| compound | space group | theory | E − E(P-62m) [meV/atom] |
|---|---|---|---|
| BaSb | P63/mmc | PET-MAD-S 1.6 (machine-learned potential) | 361.5 |